Calculated properties

formula & symmetry & system & theory & result \\
\hline
orthorhombic In5AlAs4Sb2 & Pmm2 & [010]–[100] shear strain: +5.4% & MACE-MPA-0+D3(BJ) (machine-learned potential) & energy difference ΔE with respect to the unstrained lattice 2.944 meV per atom; σ_shear 0.593 GPa \\
orthorhombic Zr2(PO4)3 & Pbcn & - & DFT (r2SCAN) & Bader partial charge averaged over Zr sites 2.83 e; Bader partial charge averaged over P sites 3.92 e; Bader partial charge averaged over O sites -1.45 e \\
tetragonal Na5Eu4Si4O16F & I-4 & - & DFT (r2SCAN) & Bader partial charge averaged over Na sites 0.89 e; Bader partial charge averaged over Eu sites 2.16 e; Bader partial charge averaged over Si sites 3.30 e; Bader partial charge averaged over O sites -1.59 e; Bader partial charge averaged over F sites -0.84 e \\
TiGe2(111) (Fddd)/Cr2AlC(0001) (P63/mmc) stack & - & - & r²SCAN+rVV10 & work of separation 3.80 J/m2; shortest distance across the interface 2.31 Å; work function of TiGe2 minus that of Cr2AlC -0.26 eV \\